Calculated properties

At the DFT-PBEsol level, ScAuAl [P-62c, No. 190] (under biaxial strain of +1.6% in the (10-10) plane, other dimensions fixed) (remark: doubtful: the k-mesh, or the interpolation on it, may be too coarse) shows a shortest Sc nearest-neighbour distance of 2.864 Å and a distance from Sc to its farthest first-shell neighbor of 3.211 Å.
According to optB88-vdW, the (100) facet of AgPS [Pnma, No. 62] (t_film = 5.9 Å) has an electron work function of 4.70 eV.
According to DFT-r2SCAN, Fe5Rh [P4/mmm, No. 123] has an ε′(633 nm) of 1.8 and an imaginary relative permittivity (2nk) at 633 nm of 23.
At the DFT-r2SCAN level, CuBe2GaTe4 [I-42m, No. 121] shows a NLO coefficient d_powder of 31.7 pm/V, a maximum SHG coefficient d for parallel pump and harmonic polarizations of 43.4 pm/V and a Miller's delta of 0.070 pm/V.
At the r2SCAN+U level, Ba3CrU2O9 [Cm, No. 8] shows an average Bader volume of Ba of 23.3 Å^3, an average Bader volume of Cr of 7.9 Å^3, an average Bader volume of U of 15.3 Å^3 and an average Bader volume of O of 13.8 Å^3.
According to DFT-HSE06, Zr2GeC MAX phase [P6_3/mmc, No. 194] has a lowest Γ-point phonon frequency excluding acoustic modes (imaginary reported as negative) of 77.68 1/cm.
According to DFT-r2SCAN, AgAuF6 [P312] (at 300 K) has a size of cubic forces relative to harmonic forces in per cent for classical thermal motion of 20, a percent 4-phonon contribution to τ⁻¹ of heat-carrying phonons of 30 and a percent of lattice heat conduction due to interband phonon tunneling of 21.
At the LMBJ level, ZrGeO4 [Cmmm] shows a calculated band gap of 3.09 eV.
According to DFT-r2SCAN, Ti4C3N [Pm-3m, No. 221] has a formation enthalpy of -1.31 eV per atom.
According to DFT-PBEsol, HfTa3Cr8 [P-4m2, No. 115] has a lowest Γ-point phonon frequency excluding acoustic modes (imaginary reported as negative) of 111.0 1/cm.
At the r2SCAN with HSE06 band edges level, a Sm-on-Hf substitution (Sm(Hf)) in ordered Hf0.25Ti0.75O2 [P-1, No. 2] shows a zero-phonon line (ZPL) for electron capture at q = 0 of 3.07 eV, a structural relaxation energy after a defect of charge 0 captures an electron of 1.00 eV, a mean phonon energy of the q → q − 1 electron-capture transition with q = 0 of 62 meV, a lower bound to the Huang-Rhys S factor for electron capture at a centre in charge state 0 of 16.1, a classical activation energy for non-radiative electron capture by a centre of charge 0 of 1.08 eV and a vertical emission energy for radiative electron capture by the 0 state of 2.07 eV.
At the DFT-r2SCAN level, CaRhAl4 [Pmma, No. 51] shows an imaginary dielectric function ε2 (interband only) at 3 eV of 19 and an imaginary dielectric function ε2 (interband only) at 5 eV of 7.2.
According to DFT-r2SCAN, LaZnAl11O19 [P6_3mc, No. 186] (for T = 600 K) has a wavenumber below which modes carry 50% of the heat in a polycrystal with 100 nm grains of 142 1/cm and a wavenumber below which modes carry 90% of the heat in a polycrystal with 100 nm grains of 370 1/cm.
At the DFT-r2SCAN level, La2Ru3RhGe4 [P-4m2] shows an ε′(633 nm) of 6.7 and an imaginary relative permittivity (2nk) at 633 nm of 17.
According to DFT-HSE06, Cs2LiScAt6 [Fm-3m, No. 225] has a calculated band gap of 2.79 eV.
According to DFT-r2SCAN, the (201) facet of Ca3V2O8 [C2/m, No. 12] (O termination above 2 O, from the bulk band edges) has an E_vac − E_VBM of 7.24 eV.
At the DFT (LDA) level, MgZnO2 [P4/nmm] (at 8 GPa) shows a volume of 8.9 Å³ per atom.
At the DFT-r2SCAN level, CaV3O6 [C2/m, No. 12] shows a crystallographic density Dx of 3.99 g/cm^3, an energy above the convex hull of competing phases of 37 meV per atom and an E_coh of 6.12 eV per atom.
According to r2SCAN+rVV10, C6H10N8S2 [C2/c, No. 15] has a formation enthalpy of 0.07 eV per atom.
According to HSE06 + spin-orbit coupling, holes in alpha-Zr2O(PO4)2 [C2/m] has a thermopower S with 1e+18 carriers/cm³ at 300 K of 704 μV K⁻¹, a thermopower S with 1e+19 carriers/cm³ at 300 K of 506 μV K⁻¹, a thermopower S with 1e+20 carriers/cm³ at 300 K of 308 μV K⁻¹ and a thermopower S with 1e+21 carriers/cm³ at 300 K of 125 μV K⁻¹.
At the DFT-r2SCAN level, the (101) facet of PrNiGe [Pnma, No. 62] (spin-paired calculation) shows an electron work function of 2.49 eV.
At the r2SCAN+rVV10 level, Cs2CeU2Se6 [C2/m] shows an energy above the ground-state hull of 5 meV per atom, an E_coh of 4.86 eV per atom, a crystallographic density Dx of 5.59 g/cm^3 and a ΔHf (incl. SOC) of -1.751 eV per atom.
According to DFT-PBEsol, Fe2CoNi9 [P4/mmm] has a volume of 10.5 Å³ per atom.
According to r2SCAN+D3(BJ), C9H7N3OSe [P-1, No. 2] (remark: doubtful) has a hole effective mass (harmonic mean over directions) of 4.567 m0.